First-principles data

Compound & Space group & Theory & Remark & Magnetic moment [μB per formula unit] \\
\hline
Sr2FeP2 & Ibam, no. 72 & DFT-r2SCAN & - & 0.00 \\
TiMnS4 & P2/m, no. 10 & PBEsol+SOC & other calculations of this phase find no net moment & 2.92 \\
BaMo4As2 & Cmmm & DFT-r2SCAN & the magnetic order is undecided & 0.3 \\
Hg2SnSiAs4 & I-4 & r2SCAN+rVV10 & - & 0.00 \\
Ba2Si5N8 & Pmn21 & DFT-r2SCAN & - & 0.00 \\
AgAuZn2 & P21, no. 4 & DFT-r2SCAN & - & 0.00 \\
D019 Fe3Ga & - & DFT-r2SCAN & - & 7.38 \\
Y8Rh3Pd21 & Fm-3m, no. 225 & DFT-r2SCAN & - & 0.00 \\
(BrCl)2(BrF3) & Cm, no. 8 & r2SCAN+rVV10 & - & 0.00 \\
rhodochrosite (manganese carbonate) & R-3c, no. 167 & LDA+U & - & 0.00 \\
Sc11Co4In9 & Cmmm & r2SCAN+rVV10 & - & 0.00 \\
cubic spinel CuRh2O4 & - & DFT-PBE & - & 0.82 \\